Q: What does r²SCAN give for a neutral Si vacancy in tetragonal ordered BeGe0.5Si0.5P2 in I-4 (Si-rich growth conditions) (remark: ends as P on Si's site beside a vacancy of P)?
A: The E_f is 2.93 eV.

Task: estimate the r²SCAN result for a neutral O vacancy in monoclinic ScBO3 in C2/c (O-rich growth conditions).
Answer: E_f 5.75 eV